Within r2SCAN, L21 TmCu₂In is found to have a phonon energy below which half of the resistivity at 77 K lies of 9.0 meV.